[MACE-MPA-0 (machine-learned potential)] ordered Sn0.125Si0.875 (I-42m), (001) plane strained biaxially by -2%: energy relative to the unstrained cell = 6.577 meV/atom, mean in-plane stress, positive in tension = -2.346 GPa
[r2SCAN+rVV10] rock salt americium antimonide: sizes of spin moments (with spin-orbit coupling, Am) = 6.12 μB
[HSE06] Tl2SnSeS (P21/m): calculated band gap = 0.72 eV
[r2SCAN] RuGa3 (P42/mnm), (001) slab, RuGa-terminated, with Ga beneath, from the bulk band edges: surface electron affinity = 4.11 eV
[r2SCAN] W3Al8 (C2/m): permittivity at 633 nm (ε1) = 24, permittivity at 633 nm (ε2) = 16
[r2SCAN] Y2Ga2Te (R-3m): resistivity rise at 300 K = 0.36 % per K, resistivity at 77 K = 4.3 μΩ cm, resistivity of 8nm wire along best of three axes at 300 K = 95 μΩ cm, current weighted mean free path at 300 K = 19 nm, Drude lifetime at 300 K = 31 fs, electronic thermal conductivity by Wiedemann Franz at 300 K = 26 W/(m K)
[optB88-vdW] Co2PtNiAlSi (I212121), (100) plane strained biaxially by -0.5%: density of states within about 0.4 eV of the Fermi level = 0.918 states/eV per atom
[r2SCAN+rVV10] Hg2TcO2F4 (C2/m): hole mass (along b) = 1.6 m_e, hole mass (along a) = 4.2 m_e, hole mass (normal to the ab plane) = 7.9 m_e